Computed values

When orthorhombic zinc iron gold selenide ZnFeAuSe3 (P2_12_12) is calculated with r2SCAN+rVV10, the ρ is 6.76 g/cc, the energy above the convex hull of competing phases is 50 meV per atom, the cohesive energy is 3.48 eV/atom and the Fermi-level density of states is 0.03 per eV per atom.
When cubic ruthenium tin antimonide Ru3Sn4Sb3 (Im-3m) is calculated with r²SCAN, the ρ is 9.16 g/cc, the energy above the convex hull of competing phases is 14 meV per atom, the cohesive energy is 4.15 eV/atom and the Fermi-level density of states is 0.04 per eV per atom.
We ran r²SCAN on Zr3Ni (Pnma) and found that its ρ is 6.85 g/cc, its energy above the convex hull of competing phases is 27 meV per atom, its cohesive energy is 5.63 eV/atom and its Fermi-level density of states is 0.78 per eV per atom.
We ran r²SCAN on tetragonal intermetallic TiCu4Al3 (P4/mmm) and found that its ρ is 6.001 g/cc, its average nearest-neighbor distance ⟨dNN⟩ is 2.554 Å, its lattice constant a is 6.096 Å, its cell length c is 2.852 Å and its average distance from the Cu site to its 8 nearest neighbors is 2.585 Å.
We ran r²SCAN on orthorhombic nickel gold silver germanide Ni3Au2AgGe2 (Amm2) and found that its ρ is 11.51 g/cc, its average nearest-neighbor distance ⟨dNN⟩ is 2.477 Å, its lattice constant a is 3.560 Å, its lattice parameter b is 7.856 Å, its cell length c is 8.496 Å and its average distance from the Ge site to its 12 nearest neighbors is 2.769 Å.
When orthorhombic ordered In0.5Al0.5S (Pnma) is calculated with r2SCAN+rVV10, the ρ is 3.604 g/cc, the average nearest-neighbor distance ⟨dNN⟩ is 2.365 Å, the lattice constant a is 7.893 Å, the lattice parameter b is 3.701 Å, the cell length c is 12.99 Å and the min. NN distance for In is 2.841 Å.
When cubic intermetallic Ti2ReOs (Fm-3m) is calculated with GGA-PBEsol, the ρ is 13.53 g/cc and the Fermi-level density of states is 0.69 per eV per atom.
When tetragonal intermetallic La2YGa (P4/mmm) is calculated with r²SCAN, the ρ is 6.29 g/cc, the energy above the convex hull of competing phases is 120 meV per atom, the cohesive energy is 3.98 eV/atom and the Fermi-level density of states is 0.93 per eV per atom.
When Ca2MgWO6 (P21/c) is calculated with r²SCAN, the ρ is 5.52 g/cc, the energy above the convex hull of competing phases is -22 meV per atom and the cohesive energy is 6.10 eV/atom.
We ran GGA-PBEsol on tetragonal ordered Sn0.5Si2.5N4 (I-4) and found that its ρ is 4.218 g/cc, its average nearest-neighbor distance ⟨dNN⟩ is 1.757 Å, its lattice constant a is 6.608 Å, its cell length c is 6.693 Å and its average distance from the Sn site to its 4 nearest neighbors is 1.981 Å.
When K2WSe4 (Pnma) is calculated with r2SCAN+rVV10, the ρ is 4.45 g/cc, the energy above the convex hull of competing phases is -48 meV per atom and the cohesive energy is 3.95 eV/atom.
We ran r2SCAN+rVV10 on monoclinic intermetallic Ta5W (C2/m) and found that its ρ is 17.23 g/cc, its energy above the convex hull of competing phases is 9 meV per atom, its cohesive energy is 8.38 eV/atom and its Fermi-level density of states is 1.02 per eV per atom.